Formula  Symmetry  Functional  Result
La27MnIr17 intermetallic  #1  DFT (r2SCAN)  volume of the conventional unit cell 1213 Å³; number of atoms in the cell 45
Li2SOH2  #31  r2SCAN+rVV10  volume of the conventional unit cell (Z = 2) 129.6 Å³
Cr2OF5  #119  r2SCAN+U  volume of the conventional unit cell 507.5 Å³; number of formula units Z 4
magnesium copper zinc oxide (MgCu2ZnO4)  #5  SevenNet-l3i5 (machine-learned potential)  volume of the conventional unit cell 365.7 Å³; number of atoms in the cell 32